Computed values

Formula & Space group & Functional & Cell volume V [Å³] & Number of atoms in the cell \\
\hline
Fe4NbY & F-43m & DFT-PBEsol & 336.0 & 24 \\